DFT results

RhAlO2 in P6_3/mmc by r2SCAN => interband ε2 (3 eV) 4.3, interband ε2 (5 eV) 1.8